First-principles data

Experimentally, YAsO4 (I41/amd) has a heat capacity of 120.75 J/(mol K) (single crystal, 298.15 K). At the r2SCAN, quasi-harmonic to first order, at constant pressure, with the electrons' part, if any level, zircon-type YAsO4 shows a Cp(300 K) from r2SCAN of 110.4 J/(mol K).

According to r2SCAN, quasi-harmonic to first order, at constant pressure, with the electrons' part, if any, monoclinic LaTi4Se8 (lanthanum titanium selenide) [C2] has a Cp(300 K) from r2SCAN of 312 J/(mol K).

According to r2SCAN, quasi-harmonic to first order, at constant pressure, with the electrons' part, if any, trigonal MnCoGa intermetallic [P3m1] has a Cp(300 K) from r2SCAN of 72.0 J/(mol K).

Measurements on VN (Fm-3m) find a heat capacity of 37.98 J/(mol K) (powder, 298.16 K). At the r2SCAN, quasi-harmonic to first order, at constant pressure, with the electrons' part, if any level, WC-type VN [P-6m2] shows a Cp(300 K) from r2SCAN of 33.4 J/(mol K).

According to r2SCAN, quasi-harmonic to first order, at constant pressure, with the electrons' part, if any, rhombohedral Th3Ga2S2 (thorium gallium sulfide) [R-3m] has a Cp(300 K) from r2SCAN of 170.1 J/(mol K).

According to r2SCAN, quasi-harmonic to first order, at constant pressure, with the electrons' part, if any, monoclinic KLiZnO2 (potassium lithium zinc oxide) [C2/m] has a Cp(300 K) from r2SCAN of 104.5 J/(mol K).

At the r2SCAN, quasi-harmonic to first order, at constant pressure, with the electrons' part, if any level, tetragonal ordered Ba0.125Ca0.875WO4 [P-4] shows a Cp(300 K) from r2SCAN of 115.2 J/(mol K).

At the r2SCAN, quasi-harmonic to first order, at constant pressure, with the electrons' part, if any level, clinopyroxene CaZnGe2O6 shows a Cp(300 K) from r2SCAN of 190 J/(mol K).

At the r2SCAN, quasi-harmonic to first order, at constant pressure, with the electrons' part, if any level, orthorhombic TiW2Si6 (titanium tungsten silicide) [C222] shows a Cp(300 K) from r2SCAN of 195.3 J/(mol K).

At the r2SCAN, quasi-harmonic to first order, at constant pressure, with the electrons' part, if any level, half-Heusler TiFeSb shows a Cp(300 K) from r2SCAN of 71.7 J/(mol K).

At the r2SCAN+rVV10, quasi-harmonic to first order, at constant pressure, with the electrons' part, if any level, orthorhombic Mg2CdSeS2 [Cmc21] shows a Cp(300 K) from r2SCAN of 136.2 J/(mol K).

In experiments on CaAl2O4 (P21/c), the heat capacity is 118 J/(mol K) (powder, 298 K, adiabatic calorimetry). At the r2SCAN, quasi-harmonic to first order, at constant pressure, with the electrons' part, if any level, calcium ferrite-type CaAl2O4 shows a Cp(300 K) from r2SCAN of 123.2 J/(mol K).

At the r2SCAN, quasi-harmonic to first order, at constant pressure, with the electrons' part, if any level, cubic BeAlB3O7 [P-43m] shows a Cp(300 K) from r2SCAN of 145 J/(mol K).

According to r2SCAN, quasi-harmonic to first order, at constant pressure, with the electrons' part, if any, cubic Fe9Co7 intermetallic [Pm-3m] has a Cp(300 K) from r2SCAN of 365 J/(mol K).

At the r2SCAN, quasi-harmonic to first order, at constant pressure, with the electrons' part, if any level, tetragonal Ir2ZrIn intermetallic [I4/mmm] shows a Cp(300 K) from r2SCAN of 98.0 J/(mol K).

According to r2SCAN, quasi-harmonic to first order, at constant pressure, with the electrons' part, if any, hexagonal TiVGaC (titanium vanadium gallium carbide) [P63mc] has a Cp(300 K) from r2SCAN of 80.8 J/(mol K).